With PBEsol+DMFT, we obtain for TaMoSi₂P₂ (P4mm, #99) a highest long-lived on-site d-electron moment in the paramagnetic (PM) phase of 0.122 μB, a largest instantaneous d-electron local moment of 1.716 μB and a m*/m_band of 1.062.

With PBEsol+DMFT, we obtain for MgZrCo₄ (F-43m, #216) a highest long-lived on-site d-electron moment in the paramagnetic (PM) phase of 0.406 μB and a largest instantaneous d-electron local moment of 1.487 μB.

Calculations on Pd₆CuAg₂Zn₃ (P-1, #2) with PBEsol+DMFT yield a highest long-lived on-site d-electron moment in the paramagnetic (PM) phase of 0.014 μB, a largest instantaneous d-electron local moment of 0.564 μB and a m*/m_band of 1.017.

Calculations on a neutral S vacancy in CrAg3S4 (I-42m) (32-atom cell) with PBEsol+DMFT yield a highest long-lived on-site d-electron moment in the paramagnetic (PM) phase of 1.509 μB and a largest instantaneous d-electron local moment of 2.404 μB.

With PBEsol+DMFT, we obtain for Fe incorporated on the Cu sublattice (Fe(Cu)) (site 1 of 5) in Co₃Ni₂Cu₅ (P3m1, #156) (20% Fe) a highest long-lived on-site d-electron moment in the paramagnetic (PM) phase of 2.042 μB and a largest instantaneous d-electron local moment of 2.470 μB.

Calculations on NiBi2 (C2/m) with PBEsol+DMFT yield a highest long-lived on-site d-electron moment in the paramagnetic (PM) phase of 0.041 μB, a largest instantaneous d-electron local moment of 0.960 μB and a m*/m_band of 1.150.

Calculations on Cr (Pm-3n, #223) with PBEsol+DMFT yield a highest long-lived on-site d-electron moment in the paramagnetic (PM) phase of 0.149 μB, a largest instantaneous d-electron local moment of 1.978 μB and a m*/m_band of 1.252.

With PBEsol+DMFT, we obtain for Co₂Pd₆Ni (Fmmm, #69) a highest long-lived on-site d-electron moment in the paramagnetic (PM) phase of 1.862 μB and a largest instantaneous d-electron local moment of 1.994 μB.

Calculations on KNaLiVS₄ (I-4, #82) with PBEsol+DMFT yield a highest long-lived on-site d-electron moment in the paramagnetic (PM) phase of 0.075 μB and a largest instantaneous d-electron local moment of 1.685 μB.

With PBEsol+DMFT, we obtain for Ta2TiO6 (C2/m) (C2/m order with 33% unlike pairs) a highest long-lived on-site d-electron moment in the paramagnetic (PM) phase of 0.403 μB, a largest instantaneous d-electron local moment of 1.281 μB and a m*/m_band of 1.524.

Calculations on CaPd₄O₈ (R-3m, #166) (on the lattice of CaNi4O8) with PBEsol+DMFT yield a highest long-lived on-site d-electron moment in the paramagnetic (PM) phase of 1.281 μB and a largest instantaneous d-electron local moment of 1.455 μB.

With PBEsol+DMFT, we obtain for Al₂Co (I4₁/amd, #141) a highest long-lived on-site d-electron moment in the paramagnetic (PM) phase of 0.160 μB, a largest instantaneous d-electron local moment of 1.315 μB and a m*/m_band of 1.291.

With PBEsol+DMFT, we obtain for a film, in (001) orientation, of ErTiGe (about 8 Å thick, with Y for the outermost Er) a highest long-lived on-site d-electron moment in the paramagnetic (PM) phase of 0.384 μB, a largest instantaneous d-electron local moment of 1.661 μB and a m*/m_band of 1.381.

With PBEsol+DMFT, we obtain for Li incorporated on the Au sublattice (Li(Au)) in Mn₂AuC (R-3m, #166) (25% Li) a highest long-lived on-site d-electron moment in the paramagnetic (PM) phase of 2.509 μB and a largest instantaneous d-electron local moment of 2.957 μB.

Calculations on NbRu₅CoAl₅ (I-4m2, #119) with PBEsol+DMFT yield a highest long-lived on-site d-electron moment in the paramagnetic (PM) phase of 0.169 μB, a largest instantaneous d-electron local moment of 1.655 μB and a m*/m_band of 1.187.

Calculations on Mn₃Co₄Al (Cmmm, #65) (Cmmm order with 33% unlike pairs) with PBEsol+DMFT yield a highest long-lived on-site d-electron moment in the paramagnetic (PM) phase of 3.231 μB and a largest instantaneous d-electron local moment of 3.463 μB.

Calculations on RhSb₃Se₃S₅ (Cm, #8) with PBEsol+DMFT yield a highest long-lived on-site d-electron moment in the paramagnetic (PM) phase of 0.043 μB, a largest instantaneous d-electron local moment of 1.206 μB and a m*/m_band of 1.008.

With PBEsol+DMFT, we obtain for ScTaNb (P3m1, #156) a highest long-lived on-site d-electron moment in the paramagnetic (PM) phase of 0.143 μB, a largest instantaneous d-electron local moment of 1.759 μB and a m*/m_band of 1.047.

Calculations on Co₂NiCu (P4mm, #99) with PBEsol+DMFT yield a highest long-lived on-site d-electron moment in the paramagnetic (PM) phase of 0.873 μB, a largest instantaneous d-electron local moment of 1.632 μB and a m*/m_band of 2.303.

With PBEsol+DMFT, we obtain for the (10-11) surface plane of geikielite (MgTiO₃) (R-3, #148) (4.2 Å film) a highest long-lived on-site d-electron moment in the paramagnetic (PM) phase of 0.000 μB and a largest instantaneous d-electron local moment of 1.164 μB.

With PBEsol+DMFT, we obtain for Nb₂CuCS₂ (P3m1, #156) (-1.5% biaxial strain in the (11-20) plane, other dimensions held) a highest long-lived on-site d-electron moment in the paramagnetic (PM) phase of 0.060 μB, a largest instantaneous d-electron local moment of 1.673 μB and a m*/m_band of 1.064.

With PBEsol+DMFT, we obtain for MoWC₂ (P6₃/mmc, #194) a highest long-lived on-site d-electron moment in the paramagnetic (PM) phase of 0.000 μB, a largest instantaneous d-electron local moment of 1.706 μB and a m*/m_band of 1.018.

Calculations on Co₄CuSe₈ (F-43m, #216) (-1.2% uniaxial strain along [001]) with PBEsol+DMFT yield a highest long-lived on-site d-electron moment in the paramagnetic (PM) phase of 0.118 μB, a largest instantaneous d-electron local moment of 1.357 μB and a m*/m_band of 1.160.

With PBEsol+DMFT, we obtain for Y₂CrMnO₆(010) (P2₁/c, #14) (8.5 Å film) (remark: not the ground state) a highest long-lived on-site d-electron moment in the paramagnetic (PM) phase of 3.847 μB and a largest instantaneous d-electron local moment of 3.936 μB.